Computed values

Calculations on Ge7Ir3Sr (R-3c, No. 167) with DFT-r2SCAN yield a ⟨ε_2^inter⟩ (800–2500 nm) of 20. Calculations on La2Ru (Pnma, No. 62) with DFT-r2SCAN yield a ⟨ε_2^inter⟩ (800–2500 nm) of 35. Calculations on Rh2S3Sn (P-3m1, No. 164) with DFT-r2SCAN yield a ⟨ε_2^inter⟩ (800–2500 nm) of 30. Calculations on Al6LaPd (P4/mmm, No. 123) with DFT-r2SCAN yield a ⟨ε_2^inter⟩ (800–2500 nm) of 34.